r²SCAN+rVV10 predicts that a-Ge0.48Se0.32Te0.2 (remark: a learned potential made the glass) has a material density of 5.046 g/cc, a modulus of elasticity in tension of 28.468 GPa, an average coordination number Z of 2.943, a mean nearest-neighbour bond distance of 2.562 angstrom and an energy of formation ΔEf of -0.059 eV/atom.

HSE predicts that CaPt3O6 (C2/m, No. 12) has a theoretical lowest direct bandgap of 2.58 eV.

HSE gives Ag3NSeO3 (R3c, No. 161) a theoretical band gap of 2.04 eV.

r²SCAN predicts that CaNiRhAs2 (I-4m2, No. 119) has a reflectance at 450 nm of 46 %, a reflectance at 550 nm of 46 %, a reflectance at 633 nm of 47 % and a reflectance at 650 nm of 47 %.